Computed values

Compound  Space group  Case  Method  Remark  Result
HfCoRu<sub>2</sub>C  P4/mmm  -  r2SCAN meta-GGA  -  magnetisation 0.21 T; spin polarisation at Fermi level -45 %
CdPb2SeTe2  I-4m2  -  PBEsol+SOC  -  lowest optical phonon at the zone centre (negative if imaginary) -25.80 cm⁻¹
Ca<sub>2</sub>Au<sub>2</sub>In  Immm  -  r2SCAN meta-GGA  metallic, and in good metals electrons carry most of the heat  bulk over shear modulus 2.68; longitudinal sound speed 3.34 km/s; transverse sound speed 1.66 km/s; mean sound speed 1.87 km/s; Debye temperature 191 K; minimum lattice thermal conductivity 0.44 W/(m K)
Mg<sub>6</sub>AuZn  I4/mmm  -  r2SCAN meta-GGA  -  mean Bader charge (Mg) 0.76 e; mean Bader charge (Au) -2.90 e; mean Bader charge (Zn) -1.67 e
SrFeCoGe<sub>2</sub>  I-4m2  -  r2SCAN meta-GGA  -  density 6.29 g/cm³
Eu<sub>2</sub>ZnGa  Fm-3m  -  r2SCAN meta-GGA  -  volume 25.9 Å³ per atom
Ca3Cu4Ga2  C2/m  -  r2SCAN meta-GGA  -  permittivity at 633 nm (ε1) -8.0; permittivity at 633 nm (ε2) 11
platinous sulfide  P4<sub>2</sub>/m  +0.75% equibiaxial strain in (001)  GFN1-xTB (tight binding)  -  lowest optical phonon at the zone centre (negative if imaginary) 63.41 cm⁻¹
Pd<sub>2</sub>CuSb  Fm-3m  -  r2SCAN meta-GGA  -  nearest neighbours (Pd–Cu) 2.73 Å; nearest neighbours (Pd–Sb) 2.73 Å
neodymium tetraboride  P4/mbm  -  r2SCAN meta-GGA  -  electrons per atom (filled shells, Nd 5d) 2.0; band centre from the Fermi level (filled shells, Nd 5d) -3.82 eV; electrons per atom (filled shells, B 2p) 2.4; band centre from the Fermi level (filled shells, B 2p) -4.92 eV
Pt<sub>2</sub>Zn<sub>3</sub>  C2/m  -  r2SCAN meta-GGA  -  states at the Fermi level 0.31 per eV per atom
CuTaSn  P6<sub>3</sub>/mmc  -  DFT (PBEsol)  -  volume 16.5 Å³ per atom